Calculated properties

- KGaS2 (C2/c), (11-1) surface: r2SCAN+rVV10 surface energy 0.52 J/m2
- RuCuAl2 (P63mc): PBEsol lowest optical phonon at the zone centre (negative if imaginary) 71.96 cm⁻¹, resistivity from phonons at 300 K (in the basal plane) 21.57 μΩ cm, resistivity from phonons at 300 K (along c) 32.47 μΩ cm, electron-phonon coupling constant λ 0.531, electrons' mean free path at 300 K 5.324 nm
- Zr2FeNaF11 (C2/m): r2SCAN+U shifted to the HSE06 gap refractive index at 589 nm (along c) 1.49, refractive index at 589 nm (along b) 1.52, refractive index at 589 nm (perpendicular to the bc plane) 1.52
- Ge2B2O5 (P1), temperature: 300 K: r²SCAN lattice thermal conductivity within one 100 nm grain (a) 1.6 W/(m K), lattice thermal conductivity within one 100 nm grain (b) 1.3 W/(m K), lattice thermal conductivity within one 100 nm grain (c) 2.6 W/(m K)
- AlCa6N5 (P6_3/mcm): r2SCAN+SOC (remark: The undoped crystal's own electrons and holes change the coefficient by 10 μV/K or more up to 10¹⁹ per cm³ at 900 K, and the second set's often at heavier doping and lower temperature too. Those values, of which some even have their sign reversed, hang on the gap, and on giving electrons and holes the same relaxation time. r2SCAN usually makes a gap too narrow) undoped Seebeck coefficient (600 K) -651 μV/K, undoped Seebeck coefficient (900 K) -479 μV/K
- Cu3BiSe4 (Cm), temperature: 300: Boltzmann equation in r2SCAN mean width of the phonons, as a share of their frequency, at 300 K by the Boltzmann equation in r2SCAN 6.53 %, share of the lattice thermal conductivity that is tunnelling between modes at 300 K by the Boltzmann equation in r2SCAN 12.84 %
- MoTa7 (P4/mmm): SevenNet-0 (machine-learned potential) formation energy -0.08 eV/atom
- Bi4AgF13 (I-4): r²SCAN mean on site force constant (Ag) 50 N/m, mean on site force constant (Bi) 195 N/m, mean on site force constant (F) 83 N/m